DFT results

r²SCAN predicts that YZnAl3 intermetallic in I4mm, No. 107 has a DOS(EF) of 0.32 per eV per atom.

r²SCAN predicts that MoPd4Cu in Pmmm has a rigidity modulus of 53.8 GPa, a modulus of elasticity of 148 GPa, a Poisson's ratio of 0.38, a density of 11.2 g/cm³ and a B of 203 GPa.

r2SCAN with HSE06 band edges predicts that LaIr2 on BP(001) (remark: this method failed its lab check) has an n-SBH of 1.44 eV and a p-SBH of 0.51 eV.

r²SCAN predicts that RhPt3Al4 intermetallic in R3, No. 146 has a ΔHf of -1.1 eV per atom.

r²SCAN predicts that K2Ti2Sn2O7 (potassium titanium tin oxide) in P-3m1, No. 164 has a tin 5p occupation number per atom of 1.3, a mean energy of the filled tin 5p states measured from the valence band edge of -2.92 eV, an oxygen 2p occupation number per atom of 5.0 and a mean energy of the filled oxygen 2p states measured from the valence band edge of -3.20 eV.

LDA predicts that Ge5SSe3Te in R3m has a minimum optical phonon frequency ω_min at the Γ point (imaginary modes negative) of 46.46 1/cm.

r2SCAN+rVV10 shifted to the HSE06 gap predicts that C9H11N3O4 in P2_1, No. 4 has a long-wavelength refractive index of 1.77, a high-frequency relative permittivity of 3.12, a real refractive index (589 nm) of 1.82, a static electronic birefringence of 0.438, an optical birefringence at 589 nm of 0.506 and an Abbe value of 18.

r²SCAN gives scheelite zirconium germanate a phonon free energy at 50 K of 77 meV/atom, a phonon free energy at 100 K of 76 meV/atom, a phonon free energy at 200 K of 70 meV/atom, a phonon free energy at 298 K of 57 meV/atom, a phonon free energy at 600 K of -17 meV/atom and a phonon free energy at 1000 K of -169 meV/atom.

r2SCAN+rVV10 predicts that AgInZrTe3 in P21/m has an energy above the convex hull of 66 meV/atom, an atomisation energy per atom of 3.83 eV per atom, a density of 6.62 g/cm³ and a formation energy per atom including spin-orbit coupling of -0.601 eV per atom.

r²SCAN predicts that Pd5Ag6 intermetallic in C2/m, No. 12 has a first-neighbor distance r(Pd–Pd) of 2.73 Å and a dNN(Pd–Ag) of 2.75 Å.

vdW-DF-cx predicts that a neutral La vacancy in La2NiIn10 intermetallic in I4/mmm, No. 139 (26-atom cell, from the pure elements) (remark: doubtful: it includes the strain energy of another functional's geometry) has a defect formation enthalpy ΔHf of 2.2 eV.

r²SCAN predicts that AgReO3 (silver rhenium oxide) in F-43m, No. 216 has a largest atom-resolved magnetic moment of 0.71 μ_B, a magnetization of 0.26 T, a spin polarization ratio at the Fermi energy (absolute value) of 96 % and a magnetic energy difference ΔE = E_other − EFM (lowest-energy other order) of 34 meV per magnetic atom.